First-principles data

Formula & Symmetry & Functional & r²SCAN energy gap without spin-orbit interaction [eV] \\
\hline
C9H15NO7S & P1 & DFT-r2SCAN & 5.76 \\